{"compound": "PbU2S5", "space_group": "P21/c", "method": "r2SCAN", "elastic constant (C11) [GPa]": 84.5, "elastic constant (C12) [GPa]": 25.1, "elastic constant (C13) [GPa]": 42.6, "elastic constant (C22) [GPa]": 87.9, "elastic constant (C23) [GPa]": 34.8, "elastic constant (C33) [GPa]": 98.7}
{"compound": "BaPtGe2", "space_group": "Cmcm", "method": "r2SCAN", "elastic constant (C11) [GPa]": 106, "elastic constant (C12) [GPa]": 43.2, "elastic constant (C13) [GPa]": 55.1, "elastic constant (C22) [GPa]": 133, "elastic constant (C23) [GPa]": 69.3, "elastic constant (C33) [GPa]": 117}
{"compound": "ordered Zr0.5Ti0.5S2", "space_group": "P2/m", "method": "r2SCAN+rVV10", "elastic constant (C44) [GPa]": 11.6, "elastic constant (C55) [GPa]": 11.6, "elastic constant (C66) [GPa]": 59.3, "elastic constant (C15) [GPa]": 3.2, "elastic constant (C25) [GPa]": -3.1, "elastic constant (C35) [GPa]": 0.0}
{"compound": "TiO(IO3)2", "space_group": "Cmc21", "method": "r2SCAN+rVV10 and r2SCAN", "elastic constant (C44) [GPa]": 39.0, "elastic constant (C55) [GPa]": 46.6, "elastic constant (C66) [GPa]": 38.5}
{"compound": "BaFe8As4", "space_group": "I4/m", "method": "r2SCAN", "elastic constant (C11) [GPa]": 147, "elastic constant (C12) [GPa]": 51.4, "elastic constant (C13) [GPa]": 65.9, "elastic constant (C33) [GPa]": 140, "elastic constant (C44) [GPa]": 54.4, "elastic constant (C66) [GPa]": 28.3}
{"compound": "BiIn2S4", "space_group": "P4/nnc", "method": "r2SCAN+rVV10", "elastic constant (C11) [GPa]": 49.2, "elastic constant (C12) [GPa]": -0.5, "elastic constant (C13) [GPa]": 8.0, "elastic constant (C33) [GPa]": 89.3, "elastic constant (C44) [GPa]": 9.3, "elastic constant (C66) [GPa]": 10.1}
{"compound": "Sr2MgNiIn6", "space_group": "P-3m1", "method": "r2SCAN", "elastic constant (C11) [GPa]": 83.1, "elastic constant (C12) [GPa]": 34.9, "elastic constant (C13) [GPa]": 27.2, "elastic constant (C33) [GPa]": 66.3, "elastic constant (C44) [GPa]": 20.0, "elastic constant (C14) [GPa]": -7.6}
{"compound": "La2Rh2PdSi3", "space_group": "Amm2", "method": "r2SCAN", "elastic constant (C11) [GPa]": 213, "elastic constant (C12) [GPa]": 93.0, "elastic constant (C13) [GPa]": 97.2, "elastic constant (C22) [GPa]": 200, "elastic constant (C23) [GPa]": 85.6, "elastic constant (C33) [GPa]": 200}
{"compound": "Ba5Au2Sn", "space_group": "I4/mcm", "method": "r2SCAN", "elastic constant (C11) [GPa]": 37.6, "elastic constant (C12) [GPa]": 20.8, "elastic constant (C13) [GPa]": 18.1, "elastic constant (C33) [GPa]": 29.5, "elastic constant (C44) [GPa]": 7.6, "elastic constant (C66) [GPa]": 9.8}
{"compound": "C16H16O3", "space_group": "P-1", "method": "r2SCAN+rVV10", "elastic constant (C45) [GPa]": 1.8, "elastic constant (C46) [GPa]": 1.1, "elastic constant (C56) [GPa]": -0.3}
{"compound": "ZrInGa2", "space_group": "P4/mmm", "method": "r2SCAN", "remark": "elastically unstable", "elastic constant (C11) [GPa]": 109, "elastic constant (C12) [GPa]": 112, "elastic constant (C13) [GPa]": 64.3, "elastic constant (C33) [GPa]": 161, "elastic constant (C44) [GPa]": 38.4, "elastic constant (C66) [GPa]": 36.3}
{"compound": "Y6SnP2S3", "space_group": "C2/m", "method": "r2SCAN", "elastic constant (C11) [GPa]": 177, "elastic constant (C12) [GPa]": 34.1, "elastic constant (C13) [GPa]": 30.8, "elastic constant (C22) [GPa]": 140, "elastic constant (C23) [GPa]": 71.8, "elastic constant (C33) [GPa]": 148}
{"compound": "Sm2Ni2In", "space_group": "Cmmm", "method": "r2SCAN", "elastic constant (C44) [GPa]": 40.2, "elastic constant (C55) [GPa]": 43.9, "elastic constant (C66) [GPa]": 52.5}
{"compound": "Mn3Co2", "space_group": "R-3m", "method": "r2SCAN", "elastic constant (C11) [GPa]": 256, "elastic constant (C12) [GPa]": 65.3, "elastic constant (C13) [GPa]": 44.0, "elastic constant (C33) [GPa]": 291, "elastic constant (C44) [GPa]": 70.8, "elastic constant (C14) [GPa]": -40.8}
{"compound": "YbFeB4", "space_group": "Pbam", "method": "r2SCAN", "elastic constant (C44) [GPa]": 183, "elastic constant (C55) [GPa]": 187, "elastic constant (C66) [GPa]": 231}
{"compound": "NbNi2Al3", "space_group": "P4/mmm", "method": "r2SCAN", "elastic constant (C11) [GPa]": 267, "elastic constant (C12) [GPa]": 109, "elastic constant (C13) [GPa]": 136, "elastic constant (C33) [GPa]": 221, "elastic constant (C44) [GPa]": 129, "elastic constant (C66) [GPa]": 86.5}
{"compound": "Sc4GeAsTe2", "space_group": "P2/m", "method": "r2SCAN", "elastic constant (C46) [GPa]": 14.7}
{"compound": "Ba2Mg3In", "space_group": "R-3m", "method": "r2SCAN", "elastic constant (C11) [GPa]": 49.4, "elastic constant (C12) [GPa]": 17.7, "elastic constant (C13) [GPa]": 13.9, "elastic constant (C33) [GPa]": 48.6, "elastic constant (C44) [GPa]": 15.9, "elastic constant (C14) [GPa]": 1.0}
{"compound": "Ca8Pd2Sn", "space_group": "C2/m", "method": "r2SCAN", "elastic constant (C11) [GPa]": 54.8, "elastic constant (C12) [GPa]": 19.7, "elastic constant (C13) [GPa]": 21.2, "elastic constant (C22) [GPa]": 66.6, "elastic constant (C23) [GPa]": 15.5, "elastic constant (C33) [GPa]": 46.9}
{"compound": "CuIn2GeO6", "space_group": "P1", "method": "r2SCAN", "elastic constant (C24) [GPa]": 24.5, "elastic constant (C25) [GPa]": -2.8, "elastic constant (C26) [GPa]": 1.1, "elastic constant (C34) [GPa]": 14.4, "elastic constant (C35) [GPa]": -9.7, "elastic constant (C36) [GPa]": 4.7}
{"compound": "La2YC6", "space_group": "C2/m", "method": "r2SCAN", "elastic constant (C44) [GPa]": 54.1, "elastic constant (C55) [GPa]": 99.3, "elastic constant (C66) [GPa]": 27.0, "elastic constant (C15) [GPa]": -96.4, "elastic constant (C25) [GPa]": 26.4, "elastic constant (C35) [GPa]": -6.7}
{"compound": "Co3B", "space_group": "Cmcm", "method": "r2SCAN", "elastic constant (C44) [GPa]": 76.9, "elastic constant (C55) [GPa]": 178, "elastic constant (C66) [GPa]": 147}
{"compound": "NbRhIrZn", "space_group": "I-4m2", "method": "r2SCAN", "elastic constant (C11) [GPa]": 308, "elastic constant (C12) [GPa]": 198, "elastic constant (C13) [GPa]": 212, "elastic constant (C33) [GPa]": 337, "elastic constant (C44) [GPa]": 119, "elastic constant (C66) [GPa]": 156}
{"compound": "LaSnOS2", "space_group": "P4/nmm", "method": "r2SCAN", "elastic constant (C11) [GPa]": 132, "elastic constant (C12) [GPa]": 38.2, "elastic constant (C13) [GPa]": 46.6, "elastic constant (C33) [GPa]": 61.4, "elastic constant (C44) [GPa]": 25.4, "elastic constant (C66) [GPa]": 45.2}